[r²SCAN] monoclinic Y4CoAl in C2/c, monoclinic: total spin moment = 0.00 μB/formula unit
[r²SCAN] orthorhombic Fe2MoMn in Immm, orthorhombic (remark: doubtful; another spin order may be lower): total spin moment = 5.83 μB/formula unit
[r²SCAN] tetragonal LaCeH4 in P4/mmm, tetragonal: total spin moment = 0.00 μB/formula unit
[PBEsol+SOC] cubic NaMoIn2F6 in Fm-3m, cubic (remark: another spin order may be lower): total spin moment = 2.99 μB/formula unit